DFT results

* corundum-type V2O3 [R-3c]: PBEsol+DMFT γ 77.25 mJ/(mol K²)
* WNi3 [P4/mmm]: PBEsol+DMFT γ 20.308 mJ/(mol K²)
* TaCo5Zn4 [P4/mmm]: PBEsol+DMFT γ 32.64 mJ/(mol K²)
* TiTaPt2AlCu3 [Pmm2]: PBEsol+DMFT γ 13.392 mJ/(mol K²)
* La4PdPt3P2As2O4 [Fmm2]: PBEsol+DMFT γ 11.86 mJ/(mol K²)
* AlNb3 [Immm]: PBEsol+DMFT γ 10.696 mJ/(mol K²) [experiment: AlNb3 (A15, Pm-3n): Sommerfeld coefficient = 43.2 mJ/(mol K²)]
* CoAu2Ga2 [P3m1]: PBEsol+DMFT γ 13.160 mJ/(mol K²)
* D022 vanadium trialuminide (VAl3), uniaxially strained by -1.6% along [100]: PBEsol+DMFT γ 2.712 mJ/(mol K²)
* TiNi4 [R-3m]: PBEsol+DMFT γ 53.05 mJ/(mol K²)
* TiTa2VC3 [R3m]: PBEsol+DMFT γ 14.357 mJ/(mol K²)
* Ti2InN [R-3m], on the lattice of Hf2InN: PBEsol+DMFT γ 9.260 mJ/(mol K²)
* MoS2 [R-3m]: PBEsol+DMFT γ 3.312 mJ/(mol K²)